half-Heusler YPtSb | r²SCAN | cell volume (Z = 4): 285.5 Å³ | volume per atom: 23.79 Å³
BaSnS2 [P21/m] | r2SCAN+rVV10 | volume of the conventional unit cell: 230.4 Å³ | number of atoms in the cell: 8 | volume per atom: 28.80 Å³
ordered Mg0.5Hg0.5Te [R3m] | r²SCAN | cell volume V (hexagonal axes, 12 atoms): 415.4 Å³
Ir5Co [P4/mmm] | PET-OMat-S (machine-learned potential) | unit cell volume: 83.56 Å³ | number of formula units Z: 1
AuSnIrS3 [Cmcm] | r²SCAN | volume of the conventional unit cell: 494.4 Å³ | number of atoms in the cell: 24
RbKMnCl4 [P21/m] | r2SCAN+U+rVV10 | cell volume V: 420.1 Å³ | number of formula units Z: 2
CuZrWO6 [P42nm] | PBEsol | cell volume V: 207.2 Å³ | number of formula units Z: 2
BeTe [P-3m1] | r2SCAN+D3(BJ) | cell volume V: 93.76 Å³ | number of atoms in the cell: 4
TaMoCo5Ni [P4/mmm] | r2SCAN+rVV10 | unit cell volume (Z = 1): 91.66 Å³
L12 TiCo3 [Pm-3m] | PBEsol | unit cell volume: 44.46 Å³ | number of formula units Z: 1 | volume per atom: 11.11 Å³
Rb2PbTa2O7 [I4/mmm] | r²SCAN | unit-cell volume: 363.8 Å³ | number of formula units Z: 2
Mg2AgAl [P63/mmc] | PBEsol | unit cell volume (8 atoms): 152.3 Å³ | volume per atom: 19.04 Å³
Mg2Sn4BiAs3 [Cm] | PBEsol | unit cell volume (Z = 2): 507.5 Å³
Na4Li8Sn3Sb [R3m] | r²SCAN | cell volume V (hexagonal axes): 995.5 Å³ | number of atoms in the cell: 48
Ga5AlAs6 [Cm] | PBEsol | unit-cell volume: 552.5 Å³ | number of formula units Z: 2 | volume per atom: 23.02 Å³
NbRuCN [P3m1] | PBE | unit cell volume: 43.12 Å³ | number of atoms in the cell: 4 | volume per atom: 10.78 Å³
Ca2Rh3Ge [R-3m] | r²SCAN | cell volume V (hexagonal axes): 316.4 Å³ | number of formula units Z: 3
KNaCdTe2 [P-4m2] | HSEsol | unit cell volume: 194.1 Å³ | number of formula units Z: 1 | volume per atom: 38.82 Å³
In3Au2Sb3P2 [C2/m] | PET-MAD-S 1.6 (machine-learned potential) | conventional cell volume: 464.6 Å³ | number of atoms in the cell: 20 | volume per atom: 23.23 Å³
TiNb2 [Cmcm] | PBEsol | volume of the conventional unit cell: 204.8 Å³ | number of formula units Z: 4
Mo2TiNbN4 [Pmmm] | MACE-MPA-0 (machine-learned potential) | unit cell volume: 82.58 Å³ | number of formula units Z: 1
SrCaTiSnO6 [Pmmm] | vdW-DF-C09 | unit cell volume: 125.6 Å³ | number of atoms in the cell: 10 | volume per atom: 12.56 Å³
Co2FePd5 [I4/mmm] | r²SCAN | unit-cell volume: 220.1 Å³ | number of formula units Z: 2
ordered In0.75Ga0.25N [Cm] | GFN1-xTB (tight binding) | unit cell volume: 258.1 Å³ | number of atoms in the cell: 16